When AgTeOF3 (space group P42/n) is calculated with DFT (r2SCAN), the energy above the convex hull is 0.0 meV atom⁻¹, the cohesive energy E_c is 3.40 eV/atom, the ρ is 5.77 g/cm3 and the formation energy per atom including spin-orbit coupling is -1.613 eV/atom.

When C26H24MnN6O2S2 (space group P-1, no. 2) is calculated with r²SCAN+rVV10, the energy above the convex hull is 207 meV atom⁻¹, the cohesive energy E_c is 5.03 eV/atom and the ρ is 1.60 g/cm3.

When the radium tin sulfide RaSnS3 (space group Pnma, no. 62) is calculated with r²SCAN+rVV10, the energy above the convex hull is 5 meV atom⁻¹, the cohesive energy E_c is 4.19 eV/atom, the ρ is 5.71 g/cm3 and the formation energy per atom including spin-orbit coupling is -1.310 eV/atom.

When the rubidium strontium fluoride Rb4SrF6 (space group R-3c, no. 167) is calculated with DFT (r2SCAN), the energy above the convex hull is 49 meV atom⁻¹, the cohesive energy E_c is 4.11 eV/atom and the ρ is 3.84 g/cm3.